First-principles data

AlCl4 (P-1) | HSE06 hybrid DFT | calculated band gap 4.5 eV